First-principles data

PdVTi2 in P4/mmm by DFT (PBEsol) → volume of the conventional unit cell (Z = 1) 59.08 Å³, volume per atom 14.77 Å³